InGeS (R-3m, rhombohedral); TASK; computed direct–fundamental bandgap difference (TASK) 0.00 eV